CaIr2GaGe (P4/nmm)
functional: r²SCAN
unit cell volume: 179.2 Å³
number of atoms in the cell: 10
volume per atom: 17.92 Å³

1T-HfS2 (P-3m1)
functional: optB88-vdW
unit cell volume: 66.88 Å³
number of formula units Z: 1

Mg4Zn3O7 (R3m)
functional: r²SCAN
unit cell volume (hexagonal axes, 42 atoms): 397.8 Å³
volume per atom: 9.471 Å³

Cu2NiSn (Cmcm)
functional: GGA-PBE
unit cell volume: 224.0 Å³
number of formula units Z: 4

Ba2SrInO (P4/mmm)
functional: MS-PBEl
unit cell volume: 161.9 Å³
number of formula units Z: 1

GeSiO4 (Pmn2_1)
functional: rigid-ion Morse (force field)
unit cell volume: 106.4 Å³
number of atoms in the cell: 12
volume per atom: 8.868 Å³

Sc4SnO2Se (P-6m2)
functional: GGA-PBEsol
unit cell volume: 124.4 Å³
number of formula units Z: 1
volume per atom: 15.55 Å³

BaMg2Bi2 (P-3m1)
functional: GGA-PBEsol
unit cell volume (5 atoms): 166.5 Å³
volume per atom: 33.30 Å³

Fe3GeTe2 (P6_3/mmc)
functional: r2SCAN+rVV10
unit cell volume: 233.3 Å³
number of atoms in the cell: 12

CdZn2SSe2 (Cm)
functional: GGA-PBEsol
unit cell volume: 275.5 Å³
number of formula units Z: 2

CuHg2GaSe4 (C2)
functional: PET-OMat-S (machine-learned potential)
unit cell volume (16 atoms): 421.7 Å³

GeC2O6 (C222)
functional: GGA-PBE
unit cell volume: 194.0 Å³
number of atoms in the cell: 18
volume per atom: 10.78 Å³